Computed values

When Ba3CoSb2O9 in P63/mmc (bands: r2scan, kelvin: 600) is calculated with r2SCAN+DMFT on the frontier bands at 600 K, the instantaneous local moment √⟨m_z²⟩ from DMFT for the frontier bands is 3 μB.